Calculated properties

r2SCAN+rVV10 run on C₁₄H₁₄CuN₄O₈ in P1̄ finished: total magnetic moment per atom = 0.02 μB per atom
PBEsol run on Mo3Co3Pt in R3m, at 8 GPa finished: total magnetic moment per atom = 0.32 μB per atom
r2SCAN+rVV10 run on Ba₃MgSn₃ in C2/m finished: total magnetic moment per atom = 0.00 μB per atom
PBE0 run on CaFe2O4-type BaLa₂O₄ finished: total magnetic moment per atom = 0.00 μB per atom
r2SCAN+rVV10 run on CoTa₂S₆ in C2/m finished: total magnetic moment per atom = 0.00 μB per atom
r2SCAN run on HfBeBC in P-3m1 finished: total magnetic moment per atom = 0.00 μB per atom
vdW-DF3-opt2 run on GeTe2 in P-3m1 finished: total magnetic moment per atom = 0.00 μB per atom
PBEsol+SOC run on ZrWCoSi2 in I-4m2 finished: total magnetic moment per atom = 0.23 μB per atom
r2SCAN run on Tl₂Np₂O₇ in C2/m finished: total magnetic moment per atom = 0.00 μB per atom
r2SCAN run on La3NiSn2 in Pnma (remark: the magnetic order is undecided) finished: total magnetic moment per atom = 0.16 μB per atom
r2SCAN+U run on Sr6NiRu2O12 in C2/m finished: total magnetic moment per atom = 0.00 μB per atom
r2SCAN run on Ti₆Zn₄AlCd in C2/m (remark: doubtful) finished: total magnetic moment per atom = 0.45 μB per atom
r2SCAN run on Ag5Nb8O24 in P222 (remark: the magnetic order is undecided) finished: total magnetic moment per atom = 0.08 μB per atom
HLE17 run on MnRhPtAl (110) surface in F4̄3m, t_film = 4.3 Å finished: total magnetic moment per atom = 1.17 μB per atom
r2SCAN+rVV10 run on Rb₃Ag₁₁Cd₁₀ in P6̄ finished: total magnetic moment per atom = 0.00 μB per atom
r2SCAN run on Fe₂ZnAl in P4/mmm finished: total magnetic moment per atom = 0.00 μB per atom
r2SCAN+U run on Ba₄Sr₄Cu₅Co₃O₂₄ in P1 finished: total magnetic moment per atom = 0.00 μB per atom
r2SCAN run on BaCo6As4 in I4/mmm finished: total magnetic moment per atom = 0.00 μB per atom
r2SCAN run on β-zinc diphosphide finished: total magnetic moment per atom = 0.00 μB per atom
PBE run on LaV₂Al₂₀ in Fd3̄m finished: total magnetic moment per atom = 0.00 μB per atom
r2SCAN run on Rb3La3PuO8 in R-3m finished: total magnetic moment per atom = 0.27 μB per atom
r2SCAN run on potassium tetrafluorocuprate(II) (K₂CuF₄) in Cmce finished: total magnetic moment per atom = 0.14 μB per atom
r2SCAN run on YAu₃O₆ in C2/c finished: total magnetic moment per atom = 0.00 μB per atom
r2SCAN+rVV10 run on Mn₂HfSe₄ in P4₁22 finished: total magnetic moment per atom = 0.00 μB per atom
r2SCAN+rVV10 run on InGeS in P3m1 finished: total magnetic moment per atom = 0.00 μB per atom
LDA run on Mn₂Rh₄AlSi in P4/mmm finished: total magnetic moment per atom = 1.10 μB per atom
r2SCAN+rVV10 run on PtZrIrS5 in C2/m finished: total magnetic moment per atom = 0.00 μB per atom
r2SCAN run on FeIr₃ in P4/mmm, biaxially strained by +3.6% in the (110) plane finished: total magnetic moment per atom = 0.00 μB per atom
r2SCAN run on BaCuF₆ in P1̄ finished: total magnetic moment per atom = 0.00 μB per atom
HSE06 run on Nb₂TiVO₈ (010) surface in Imm2, t_film = 10.0 Å (remark: doubtful: a label or description may not fit the structure that was computed) finished: total magnetic moment per atom = 0.19 μB per atom
r2SCAN run on Sc2Mn3Cu9Sb7 in P-6 (remark: the magnetic order is undecided) finished: total magnetic moment per atom = 0.00 μB per atom
r2SCAN+U+rVV10 run on Cs₃NaMn₂I₉ in P3̄m1 finished: total magnetic moment per atom = 0.60 μB per atom